DFT results

Within DFT (PBEsol), GeZn (Cmc2$_{1}$) is found to have a cell volume V of 157.5 Å³, a number of atoms in the cell of 8 and a volume per atom of 19.68 Å³.
AlBaCaPt (R3m) was studied in mBEEF, where its volume of the conventional unit cell (hexagonal axes) equals 405.2 Å³ and its number of atoms in the cell equals 12.
Within HSE06+D3, FrO$_{3}$Sb (R$\bar{3}$) is found to have a cell volume V (hexagonal axes, Z = 6) of 617.4 Å³.
Ca$_{8}$Cu$_{7}$F$_{32}$Pb (Cmmm) was studied in HSE06 hybrid DFT, where its unit cell volume equals 1270 Å³ and its number of formula units Z equals 2.
Within r2SCAN meta-GGA, Au$_{2}$BiPd (F$\bar{4}$3m) is found to have a unit cell volume of 309.6 Å³ and a number of atoms in the cell of 16.
Within HSE06 hybrid DFT, Mo$_{6}$Ru$_{7}$ (R$\bar{3}$m) is found to have a conventional cell volume (hexagonal axes, 39 atoms) of 569.3 Å³.
A15 Mo3Os (Pm-3n) was studied in r2SCAN meta-GGA, where its volume of the conventional unit cell (8 atoms) equals 122.7 Å³ and its volume per atom equals 15.34 Å³.
B20 MnSi (P213) was studied in PET-OMat-S (machine-learned potential), where its volume of the conventional unit cell (Z = 4) equals 92.42 Å³.
Br$_{3}$C$_{6}$F$_{3}$ (C2/c) was studied in r2SCAN+D3(BJ), where its volume of the unit cell (48 atoms) equals 808.3 Å³.
Within r2SCAN meta-GGA, AuCu$_{5}$Ge$_{2}$Mg$_{8}$ (C2/m) is found to have a volume of the conventional unit cell of 518.9 Å³ and a number of formula units Z of 2.
Cl$_{8}$Cu$_{2}$OsRb (P$\bar{1}$) was studied in r2SCAN+U+rVV10, where its cell volume equals 300.4 Å³ and its number of formula units Z equals 1.
TiAl2Si2 (P-3m1) was studied in DFT (PBEsol), where its conventional cell volume (5 atoms) equals 83.16 Å³.
Within DFT (PBEsol), NbAs (I41md) is found to have a cell volume V of 137.2 Å³, a number of formula units Z of 4 and a volume per atom of 17.15 Å³.
HgS$_{5}$Sn$_{4}$ (R$\bar{3}$m) was studied in DFT (PBEsol), where its cell volume V (hexagonal axes) equals 689.3 Å³ and its number of atoms in the cell equals 30.
AuCuI$_{6}$Rb$_{2}$ (I4/mmm) was studied in PET-OMat-S (machine-learned potential), where its cell volume V equals 840.3 Å³ and its number of atoms in the cell equals 20.
Within DFT (PBE), ZB indium phosphide is found to have a unit cell volume of 211.6 Å³ and a number of atoms in the cell of 8.
CuNiP$_{2}$Y (I$\bar{4}$m2) was studied in HSE06 hybrid DFT, where its cell volume V equals 144.6 Å³ and its number of formula units Z equals 2.
Within PET-OMat-S (machine-learned potential), CaNiSi$_{3}$ (Cmmm) is found to have a unit-cell volume of 337.4 Å³ and a number of atoms in the cell of 20.
Within vdW-DF2, Ba$_{4}$Hf$_{3}$O$_{10}$ (I4/mmm) is found to have a unit-cell volume (34 atoms) of 557.3 Å³.
Within r2SCAN+D4, BrSeW (F$\bar{4}$3m) is found to have a conventional cell volume (Z = 16) of 1057 Å³ and a volume per atom of 22.02 Å³.
Within DFT (PBEsol), NaO$_{3}$Ti (P4mm) is found to have a unit cell volume (5 atoms) of 65.27 Å³ and a volume per atom of 13.05 Å³.
BaInLaO$_{6}$Ti (R3) was studied in r2SCAN meta-GGA, where its unit cell volume (hexagonal axes) equals 404.1 Å³ and its number of formula units Z equals 3.
Within DFT (PBEsol), Nb6TaZn (I4/mmm) is found to have a cell volume of 275.2 Å³, a number of atoms in the cell of 16 and a volume per atom of 17.20 Å³.
Within r2SCAN+D3(BJ), Nb$_{2}$VW (Fm$\bar{3}$m) is found to have a unit-cell volume (16 atoms) of 257.2 Å³.